Calculated properties

When a sulfur vacancy (VS) in ordered BaSe₀.₂₅S₀.₇₅ in Cmmm, #65 (site 4e at 0.25 0.25 0) is calculated with HSE06 hybrid DFT (remark: further charges may be stable), the ε(2+/1+) − Ev is 1.87 eV, the Ec − ε(2+/1+) is 1.13 eV, the ε(1+/0) − Ev is 2.98 eV and the Ec − ε(1+/0) is 0.01 eV.
When La on Sr's site in Sr6ScAl(BO3)6 in R-3 is calculated with r²SCAN with HSE06 band edges (remark: further charges may be stable), the ε(1+/0) − Ev is 5.71 eV, the Ec − ε(1+/0) is 1.18 eV, the ε(0/1-) − Ev is 5.84 eV, the Ec − ε(0/1-) is 1.05 eV, the ε(1-/3-) − Ev is 6.45 eV and the Ec − ε(1-/3-) is 0.44 eV.
We ran r²SCAN+rVV10 with HSE06 band edges on a lanthanum-on-strontium substitution (LaSr) in MgSr₂As₂ in Cmc2₁, #36 (site 4a at 0 0.04 0) (remark: further charges may be stable) and found that its ε(1+/0) − Ev is 1.82 eV and its Ec − ε(1+/0) is 0.03 eV.
When a lithium-on-mercury substitution (LiHg) in ordered Hg₀.₅Cd₀.₅O in C2/m, #12 is calculated with DD-RSH-CAM (remark: The perfect crystal gains by a distortion that a defect or a carrier set off in another calculation, so it is probably unstable at 0 K, and these numbers are for the undistorted form), the ε(3+/2+) − Ev is 0.76 eV, the Ec − ε(3+/2+) is 2.13 eV, the ε(0/1-) − Ev is 1.92 eV and the Ec − ε(0/1-) is 0.96 eV.
We ran HSE06 hybrid DFT on a praseodymium-on-zinc substitution (PrZn) in ordered Mg₀.₅Zn₀.₅Se in Cm, #8 (site 2a at 0.49 0 0.49) (remark: 4f levels left out) and found that its ε(1+/0) − Ev is 2.96 eV and its Ec − ε(1+/0) is 0.04 eV.
When interstitial Zr in Ca2ZrO4 in Pbam is calculated with DD-RSH-CAM (remark: further charges may be stable), the ε(1+/0) − Ev is 6.07 eV and the Ec − ε(1+/0) is 0.87 eV.
When an oxygen vacancy (VO) in walstromite (Ca₂BaSi₃O₉) (site 2i at 0.23 0.6 0.88) is calculated with r²SCAN with HSE06 band edges (remark: further charges may be stable), the ε(2+/0) − Ev is 2.55 eV, the Ec − ε(2+/0) is 3.96 eV, the ε(0/1-) − Ev is 6.23 eV and the Ec − ε(0/1-) is 0.28 eV.
We ran HSE06 hybrid DFT on antisite aluminum on the silicon sublattice (AlSi) in cordierite (Al₄Mg₂Si₅O₁₈) (site 4a at 0 0 0.25) (remark: further charges may be stable) and found that its ε(0/1-) − Ev is 1.14 eV and its Ec − ε(0/1-) is 5.59 eV.
We ran HSE06 hybrid DFT on a nitrogen-on-sulfur substitution (NS) in Tl₃BS₃ in P2₁/m, #11 (site 2e at 0.33 0.25 0.57) (remark: further charges may be stable) and found that its ε(1+/1-) − Ev is 0.70 eV and its Ec − ε(1+/1-) is 1.06 eV.
When a germanium-on-arsenic substitution (GeAs) in ZnAs₂ (zinc diarsenide) in P4₃2₁2, #96 (site 8b at 0.17 0.69 0.45) is calculated with r²SCAN with HSE06 band edges (remark: further charges may be stable), the ε(0/1-) − Ev is 0.49 eV and the Ec − ε(0/1-) is 1.24 eV.
When a silicon-on-aluminum substitution (SiAl) in Al₄BaS₇ in Pmn2₁, #31 (site 4b at 0.12 0.67 0.4) is calculated with HSE06 hybrid DFT, the ε(1+/1-) − Ev is 3.16 eV and the Ec − ε(1+/1-) is 0.99 eV.
We ran DD-RSH-CAM on a nitrogen vacancy (VN) in Sm₂O₂CN₂ in P3̄m1, #164 (remark: further charges may be stable; 4f levels left out) and found that its ε(1+/0) − Ev is 4.98 eV, its Ec − ε(1+/0) is 1.12 eV, its ε(0/1-) − Ev is 5.46 eV, its Ec − ε(0/1-) is 0.64 eV, its ε(1-/2-) − Ev is 5.56 eV and its Ec − ε(1-/2-) is 0.54 eV.
When copper at an interstitial site (Cuᵢ) in amorphous HfO₂ (mean over sites) is calculated with r2SCAN meta-GGA (remark: the same calculation in HSE06 failed its lab check; a learned potential made the glass), the ε(3+/2+) − Ev is 0.20 eV, the ε(2+/1+) − Ev is 1.30 eV, the ε(1+/0) − Ev is 3.97 eV, the ε(0/1-) − Ev is 3.23 eV and the ε(1+/1-) − Ev is 3.60 eV.
When an antimony-on-tin substitution (SbSn) in pabstite (SnBaSi₃O₉) is calculated with HSE06 hybrid DFT, the ε(1+/1-) − Ev is 4.32 eV and the Ec − ε(1+/1-) is 1.48 eV.
We ran HSE06 hybrid DFT on a gadolinium-on-strontium substitution (GdSr) in HfSrSi₃O₉ in P6̄c2, #188 (remark: 4f levels left out) and found that its ε(1+/0) − Ev is 5.44 eV and its Ec − ε(1+/0) is 1.10 eV.
When a promethium-on-copper substitution (PmCu) in CuMgP in Pnma, #62 is calculated with r²SCAN with HSE06 band edges (remark: further charges may be stable; 4f levels left out), the ε(2+/1+) − Ev is 0.30 eV, the Ec − ε(2+/1+) is 0.20 eV, the ε(1+/0) − Ev is 0.49 eV and the Ec − ε(1+/0) is 0.00 eV.
When a nitrogen-on-sulfur substitution (NS) in ordered Mg₀.₅Hg₀.₂₅Zn₀.₂₅S in I4̄2m, #121 is calculated with DD-RSH-CAM, the ε(3+/2+) − Ev is 0.11 eV, the Ec − ε(3+/2+) is 3.41 eV, the ε(2+/1+) − Ev is 0.91 eV, the Ec − ε(2+/1+) is 2.61 eV, the ε(1+/1-) − Ev is 1.53 eV and the Ec − ε(1+/1-) is 1.99 eV.
When an oxygen vacancy (VO) in MgCa₂BaSi₂O₈ in P3̄, #147 (site 6g at 0.12 0.35 0.68) is calculated with r²SCAN with HSE06 band edges (remark: further charges may be stable), the ε(2+/0) − Ev is 3.46 eV, the Ec − ε(2+/0) is 3.47 eV, the ε(0/1-) − Ev is 6.62 eV, the Ec − ε(0/1-) is 0.31 eV, the ε(1-/2-) − Ev is 6.65 eV and the Ec − ε(1-/2-) is 0.28 eV.
When a carbon-on-oxygen substitution (CO) in amorphous SiO₂ (mean over sites) is calculated with HSE06 hybrid DFT (remark: this method failed its lab check; a learned potential made the glass; HSE06 spreads holes too much in silica), the ε(2+/1+) − Ev is 1.22 eV, the Ec − ε(2+/1+) is 6.28 eV, the ε(1+/0) − Ev is 2.50 eV, the Ec − ε(1+/0) is 4.99 eV, the ε(0/1-) − Ev is 5.18 eV and the Ec − ε(0/1-) is 2.31 eV.
When a nitrogen-on-oxygen substitution (NO) in α-alumina is calculated with HSE06 hybrid DFT, the ε(3+/2+) − Ev is 0.97 eV, the Ec − ε(3+/2+) is 7.14 eV, the ε(2+/1+) − Ev is 1.11 eV, the Ec − ε(2+/1+) is 7.00 eV, the ε(1+/0) − Ev is 1.27 eV and the Ec − ε(1+/0) is 6.84 eV.
When a phosphorus-on-selenium substitution (PSe) in AgRbSe₄ in P2₁2₁2₁, #19 (site 4a at 0.14 0.36 0.82) is calculated with HSE06 hybrid DFT, the ε(1+/0) − Ev is 0.62 eV, the Ec − ε(1+/0) is 1.32 eV, the ε(0/1-) − Ev is 1.11 eV and the Ec − ε(0/1-) is 0.84 eV.
When the zinc–zinc complex (ZnSn–ZnSn) in rutile tin dioxide is calculated with PBE0 (remark: the host may rearrange around Zn_Sn–Zn_Sn(-1); the host may rearrange around Zn_Sn–Zn_Sn(-2)), the ε(1-/2-) − Ev is 2.05 eV.
We ran PBE0 on the titanium–yttrium complex (TiAl–YAl) in w-aluminum nitride and found that its ε(1+/0) − Ev is 3.92 eV and its ε(0/1-) − Ev is 5.25 eV.
When P on Ta's site in amorphous Ta2O5 (mean over sites) is calculated with HSE06 hybrid DFT (remark: this method failed its lab check; a learned potential made the glass; the carrier often lies away from the defect), the ε(1+/0) − Ev is 1.00 eV, the Ec − ε(1+/0) is 3.88 eV, the ε(0/1-) − Ev is 4.63 eV, the Ec − ε(0/1-) is 0.25 eV, the ε(1-/2-) − Ev is 3.83 eV and the Ec − ε(1-/2-) is 1.06 eV.
We ran r²SCAN with HSE06 band edges on N on Sb's site in half-Heusler ScNiSb in F-43m and found that its ε(0/1-) − Ev is 0.02 eV and its Ec − ε(0/1-) is 0.37 eV.
We ran r²SCAN with HSE06 band edges on copper at an interstitial site (Cuᵢ) in wurtzite beryllium selenide and found that its ε(1+/0) − Ev is 3.03 eV, its Ec − ε(1+/0) is 1.09 eV, its ε(0/1-) − Ev is 3.23 eV and its Ec − ε(0/1-) is 0.90 eV.
We ran HSE06 hybrid DFT on a lithium-on-calcium substitution (LiCa) in double perovskite MoCaSr₂O₆ and found that its ε(1+/1-) − Ev is 1.18 eV and its Ec − ε(1+/1-) is 2.60 eV.
When a silicon-on-boron substitution (SiB) in CuBSe₂ in Pna2₁, #33 is calculated with DD-RSH-CAM, the ε(1+/1-) − Ev is 1.66 eV and the Ec − ε(1+/1-) is 1.21 eV.
When interstitial K in amorphous Si3N4 (mean over sites) is calculated with r2SCAN meta-GGA (remark: the same calculation in HSE06 failed its lab check in oxides; a learned potential made the glass), the ε(1+/0) − Ev is 1.98 eV.
We ran HSE06 hybrid DFT on antisite selenium on the cadmium sublattice (SeCd) in BeCd₃Se₄ in P4̄3m, #215 and found that its ε(2+/1+) − Ev is 0.20 eV, its Ec − ε(2+/1+) is 1.92 eV, its ε(1+/0) − Ev is 0.56 eV, its Ec − ε(1+/0) is 1.56 eV, its ε(0/2-) − Ev is 1.79 eV and its Ec − ε(0/2-) is 0.33 eV.
When a fluorine vacancy (VF) in Ti₂BaF₁₀ in C2/c, #15 (site 8f at 0.08 0.36 0.55) is calculated with r²SCAN with HSE06 band edges (remark: further charges may be stable; Its formation energy is below zero at every Fermi level, so either the crystal takes up this defect in bulk, or a competing phase that would limit it isn't listed), the ε(1+/0) − Ev is 4.35 eV and the Ec − ε(1+/0) is 1.85 eV.
When a lithium-on-zinc substitution (LiZn) in chalcopyrite zinc germanium phosphide in I4̄2d, #122 is calculated with HSE06 hybrid DFT, the ε(0/1-) − Ev is 0.03 eV and the Ec − ε(0/1-) is 1.86 eV.